Calculated properties

| formula | symmetry | system | functional | remark | result | measured |
|---|---|---|---|---|---|---|
| V2FePt2 | C2/m, monoclinic | - | r2SCAN meta-GGA | - | unscreened intraband plasma energy 3.74 eV; lowest unscreened intraband plasma energy over electric-field directions 3.49 eV; lowest plasmon energy 12.01 eV; plasmonic quality factor −ε1/ε2 at 633 nm 0.00; solar absorptance of an opaque sample 38 %; T_vis of a 10 nm film 16 % | - |
| skutterudite iridium triphosphide | - | - | r2SCAN with spin–orbit coupling | The undoped crystal's own electrons and holes change the coefficient by 10 μV/K or more up to 10¹⁸ per cm³ at 600 K and up to 10¹⁹ at 900 K, and the second set's often at heavier doping and lower temperature too. Those values hang on the gap, and on giving electrons and holes the same relaxation time. r2SCAN usually makes a gap too narrow. HSE06 gives these bands a gap of 0.78 eV | undoped Seebeck coefficient at room temperature 367 uV/K; undoped Seebeck coefficient at 600 K 185 uV/K; undoped Seebeck coefficient at 900 K 129 uV/K | - |
| Co4Rh | I4/m, tetragonal | +2% biaxial strain in the (001) plane, other dimensions held | HSE06 hybrid DFT | - | magnetic moment per atom 1.8 Bohr magnetons per atom | - |
| Cs4RbKP2 | P-6m2, hexagonal | - | PET-MAD-S 1.6 (machine-learned potential) | - | mean atomic volume 43 A^3/atom | - |
| kröhnkite-type Na2Fe(SO4)2·2H2O | - | - | HSE06 hybrid DFT | - | calculated direct band gap 4.32 eV | - |
| ZrGa3 | I4/mmm, tetragonal | - | r2SCAN meta-GGA | - | E_form -0.5 eV atom⁻¹ | - |
| Cs2Li3I5 | C2/m, monoclinic | hole transport | r2SCAN with spin–orbit coupling | - | thermopower S with 1e+18 carriers/cm³ at 900 K 693 uV/K; thermopower S with 1e+19 carriers/cm³ at 900 K 495 uV/K; thermopower S with 1e+20 carriers/cm³ at 900 K 300 uV/K; thermopower S with 1e+21 carriers/cm³ at 900 K 128 uV/K | - |
| KCrP2S7 | C2, monoclinic | - | HSE06 hybrid DFT | - | calculated direct band gap 3.08 eV | - |
| Rb3K2CuSb2 | R-3m, rhombohedral | - | r2SCAN+rVV10 | - | energy separation between the two highest valence bands 0.00 eV | - |
| Al3BP3Sb | Amm2, orthorhombic | - | r2SCAN meta-GGA | - | a-axis lattice constant 3.830 angstrom; lattice parameter b 7.654 angstrom; lattice parameter c 10.96 angstrom; calculated density 3.169 g cm⁻³; mean NN distance 2.220 angstrom | - |
| LiRhF4 | Cmmm, orthorhombic | -1.2% uniaxial strain along [010] | r2SCAN meta-GGA | - | calculated minimum direct band gap 1.833 eV | - |
| VNi4Pd3 | I4/mmm, tetragonal | - | r2SCAN with spin–orbit coupling | - | MAE per unit volume 0.15 MJ/m³; E_MCA 0.093 meV per magnetic atom | - |
| Bi2Se3 (bismuth triselenide) | P21/m, monoclinic | at 300 K | r2SCAN+rVV10 | - | frequency ω at which the normalized cumulative κL of 100 nm grains reaches 50% 26 cm⁻¹; frequency ω at which the normalized cumulative κL of 100 nm grains reaches 90% 91 cm⁻¹ | - |
| YbB2 (ytterbium diboride) | P6/mmm, hexagonal | - | r2SCAN meta-GGA | - | calculated density 9.32 g cm⁻³ | density = 9.47 g/cm³ (hexagonal, theoretical (X-ray) density) |
| Ba2SrAu | P4/mmm, tetragonal | - | DFT (PBEsol) | - | θD from elastic constants 128.1 K | - |
| tetragonal LaVO4 | I41/amd | at 300 K | r2SCAN meta-GGA | - | third- to second-order force ratio F3/F2 in percent at classical thermal displacements 14; 100 × τ_4ph⁻¹/τ_total⁻¹ for heat-carrying modes 8; 100 × κC/(κP + κC) 4 | - |
| brownmillerite Sr2ScGaO5 | - | - | r2SCAN meta-GGA | - | Sr-projected ⟨ωph⟩ 137 cm⁻¹; Sc-projected ⟨ωph⟩ 297 cm⁻¹; Ga-projected ⟨ωph⟩ 251 cm⁻¹; O-projected ⟨ωph⟩ 393 cm⁻¹ | - |
| MgZn3Se4 | P-43m, cubic | native Zn interstitial, in the growth that favours it most | r2SCAN with HSE06 band edges | further charges may be stable | formation energy at the VBM for charge state +1 0.93 eV; formation energy at the VBM for charge state 0 2.91 eV; formation energy at the VBM for charge state -1 6.21 eV | - |
| C11H10CdN2O5 | P-1, triclinic | - | r2SCAN+rVV10 | - | stiffness coefficient c44 7.5 GPa; stiffness coefficient c55 14.8 GPa; stiffness coefficient c66 10.4 GPa; stiffness coefficient c14 2.4 GPa; stiffness coefficient c15 0.0 GPa; stiffness coefficient c16 8.7 GPa | - |
| wurtzite magnesium selenide | - | F replacing Se, in the growth that favours it most | r2SCAN+rVV10 with HSE06 band edges | - | formation energy at the VBM for charge state +1 -0.76 eV; formation energy at the VBM for charge state 0 2.10 eV; formation energy at the VBM for charge state -1 5.33 eV | - |
| ScMgNi | Cmcm | - | r2SCAN meta-GGA | - | E_form -0.3 eV atom⁻¹ | - |
| YS2 (yttrium disulfide) | C2/m, monoclinic | - | r2SCAN meta-GGA | - | effective mass of electrons 0.47 mₑ | - |
| Sc4InB2S | P-6m2 | - | LAK | - | calculated band gap 0.0 eV | - |
| CClF3 (R-13) | Cmc21, orthorhombic | - | r2SCAN+rVV10 | - | stiffness coefficient c11 15.9 GPa; stiffness coefficient c12 1.7 GPa; stiffness coefficient c13 6.3 GPa; stiffness coefficient c22 23.0 GPa; stiffness coefficient c23 5.2 GPa; stiffness coefficient c33 16.4 GPa | - |